Simulation summary

According to r²SCAN, CaYZn4 [F-43m] has a unit cell volume of 458.0 Å³, a number of atoms in the cell of 24 and a volume per atom of 19.08 Å³.

According to r²SCAN, S2SrZn [P21/c] has a unit cell volume of 390.9 Å³ and a number of atoms in the cell of 16.

At the HSE level, FePdSe4 [P21/c] shows a unit cell volume of 218.9 Å³ and a number of formula units Z of 2.

At the r²SCAN level, B6MgSc2 [R-3m] shows a unit cell volume (hexagonal axes) of 267.6 Å³ and a number of formula units Z of 3.

According to HSE, delafossite CuInO2 has a unit cell volume (hexagonal axes, 12 atoms) of 164.5 Å³.

At the WC level, NaLa2TlSe4 [P2/m] shows a unit cell volume of 240.1 Å³, a number of formula units Z of 1 and a volume per atom of 30.01 Å³.

At the r²SCAN level, CsI2Na [P4/nmm] shows a unit cell volume of 384.7 Å³, a number of atoms in the cell of 8 and a volume per atom of 48.09 Å³.

According to r2SCAN+rVV10, In2Te6Zr3 [C2/m] has a unit cell volume of 676.1 Å³ and a number of atoms in the cell of 22.

At the PET-OMAD-S (machine-learned potential) level, YGa3O6 [R3] shows a unit cell volume (hexagonal axes, Z = 3) of 320.2 Å³ and a volume per atom of 10.67 Å³.

At the r²SCAN level, BNaPt [P63/mmc] shows a unit cell volume (Z = 2) of 101.1 Å³.

At the GGA-PBEsol level, Pb3SSe2SnTe [Fmmm] shows a unit cell volume (Z = 8) of 1820 Å³.

According to DFT-LDA, γ-Ge3N4 has a unit cell volume (56 atoms) of 544.2 Å³.

According to HISS+SOC, Hf3O8Ti [I-42m] has a unit cell volume of 258.3 Å³, a number of atoms in the cell of 24 and a volume per atom of 10.76 Å³.

At the PET-MAD-S 1.6 (machine-learned potential) level, Ca2SiZn [Amm2] shows a unit cell volume (8 atoms) of 201.0 Å³.

According to r²SCAN, ε-CW2 has a unit cell volume of 112.5 Å³ and a number of formula units Z of 3.

At the WC level, AgAu3 [P-6m2] shows a unit cell volume (4 atoms) of 68.14 Å³.

According to PBE+U, CoGe2O6Tl2 [C2221] has a unit cell volume (Z = 4) of 747.6 Å³ and a volume per atom of 16.99 Å³.

According to r²SCAN, CoN36W18Zn17 [P-3m1] has a unit cell volume (Z = 1) of 707.0 Å³.

At the GGA-PBE level, tetragonal WO3 [P4/ncc] shows a unit cell volume (16 atoms) of 227.3 Å³.

According to r²SCAN, cubic Rb2Se has a unit cell volume of 521.4 Å³ and a number of atoms in the cell of 12.

At the PBEsol+D3(BJ) level, Al2GaSiSr [P-3m1] shows a unit cell volume (10 atoms) of 220.9 Å³.

At the GGA-PBE level, Co3FeSe8 [R-3] shows a unit cell volume (hexagonal axes) of 596.0 Å³ and a number of formula units Z of 3.

According to r2SCAN+U+rVV10, CuZn9O10 [P1] has a unit cell volume (Z = 1) of 233.4 Å³.

According to r²SCAN, AsC4P3Ti2V6 [Cm] has a unit cell volume of 369.8 Å³, a number of atoms in the cell of 32 and a volume per atom of 11.56 Å³.